At the r²SCAN+rVV10 level, CuSbAs2 (space group I-42d) shows a states at Fermi level with spin-orbit coupling of 0.09 per eV per atom.

According to r2SCAN meta-GGA, Ag3Au6Ge (space group P21/m) has a states at Fermi level with spin-orbit coupling of 0.31 per eV per atom.

At the r2SCAN meta-GGA level, Sr6Sn2Si (space group P-62m) shows a states at Fermi level with spin-orbit coupling of 0.016 per eV per atom.

At the r2SCAN meta-GGA level, Nb2W3Mo4 (space group #164) shows a states at Fermi level with spin-orbit coupling of 0.43 per eV per atom.

At the r2SCAN meta-GGA level, V12IrSi3 (space group #47) shows a states at Fermi level with spin-orbit coupling of 0.96 per eV per atom and a cohesive energy with spin-orbit coupling of 5.27 eV/atom.

According to r2SCAN meta-GGA, Rh3Zn2Sb (space group #164) has a states at Fermi level with spin-orbit coupling of 0.45 per eV per atom.

According to r2SCAN meta-GGA, Ca3AgAu6Ge4 (space group #44) has a states at Fermi level with spin-orbit coupling of 0.31 per eV per atom.

According to r²SCAN+rVV10, Na3PaTi2Te6 (space group #12) has a states at Fermi level with spin-orbit coupling of 0.12 per eV per atom.

According to r²SCAN+rVV10, Rb4AuBr7 (space group #12) has a states at Fermi level with spin-orbit coupling of 0.06 per eV per atom.

According to r2SCAN meta-GGA, Ca2Au5Sn (space group #107) has a states at Fermi level with spin-orbit coupling of 0.39 per eV per atom.

According to r2SCAN meta-GGA, LaRh2Sb2 (space group #129) has a states at Fermi level with spin-orbit coupling of 0.59 per eV per atom.

At the r2SCAN meta-GGA level, FeIr2Al8 (space group Immm) shows a states at Fermi level with spin-orbit coupling of 0.18 per eV per atom and a cohesive energy with spin-orbit coupling of 4.75 eV/atom.

At the r2SCAN meta-GGA level, BaMgAu2 (space group #166) shows a states at Fermi level with spin-orbit coupling of 0.52 per eV per atom.

At the r2SCAN meta-GGA level, Ti3CoIr2 (space group #123) shows a states at Fermi level with spin-orbit coupling of 0.70 per eV per atom and a cohesive energy with spin-orbit coupling of 5.98 eV/atom.

According to r²SCAN+rVV10, GaSnSe (space group R-3m) has a states at Fermi level with spin-orbit coupling of 0.17 per eV per atom.

According to r2SCAN meta-GGA, TiPt4In (space group Cmcm) has a states at Fermi level with spin-orbit coupling of 0.43 per eV per atom.

According to r2SCAN meta-GGA, PuReB4 (space group Pbam) has a states at Fermi level with spin-orbit coupling of 0.41 per eV per atom.

According to r²SCAN+rVV10, BiSb2As (space group #160) has a states at Fermi level with spin-orbit coupling of 0.18 per eV per atom.

According to r2SCAN meta-GGA, MgIr4ZnGa2 (space group #123) has a states at Fermi level with spin-orbit coupling of 0.24 per eV per atom.

At the r2SCAN meta-GGA level, Hf4AuGeN2 (space group #187) shows a states at Fermi level with spin-orbit coupling of 0.32 per eV per atom.

According to r2SCAN meta-GGA, YbHg3 (space group P63/mmc) has a states at Fermi level with spin-orbit coupling of 0.83 per eV per atom.

At the r2SCAN meta-GGA level, Pt5Ge (space group #12) shows a states at Fermi level with spin-orbit coupling of 0.62 per eV per atom.

According to r2SCAN meta-GGA, Ca8Pt3Au2 (space group #65) has a states at Fermi level with spin-orbit coupling of 0.40 per eV per atom.

According to r2SCAN meta-GGA, SrAu10Al2 (space group Fmmm) has a states at Fermi level with spin-orbit coupling of 0.27 per eV per atom.